Task: estimate the PBEsol result for orthorhombic TaNbC (#62).
Answer: magnetic moment 0.00 μB per formula unit

Task: estimate the r2SCAN result for rhombohedral Al₈C₃N₄ (#166).
Answer: magnetic moment 0.00 μB per formula unit

Q: What does r2SCAN+U give for orthorhombic Sr₂CoRhO₅ (#36)?
A: The magnetic moment is 0.00 μB per formula unit.

Task: estimate the PBEsol result for tetragonal YCrPt₆ (#123) (remark: other calculations of this phase find no net moment).
Answer: magnetic moment 2.46 μB per formula unit

Task: estimate the r2SCAN result for monoclinic Bi₂MgRhO₆ (#14).
Answer: magnetic moment 1.0 μB per formula unit

Task: estimate the PBEsol result for Zr5CuIn3 (P63/mcm).
Answer: magnetic moment 0.00 μB per formula unit

Q: What does r2SCAN+rVV10 give for cubic BaCeP₂ (#227)?
A: The magnetic moment is 0.00 μB per formula unit.

Task: estimate the r2SCAN result for monoclinic Ni₃Pt₂ (#11).
Answer: magnetic moment 2.98 μB per formula unit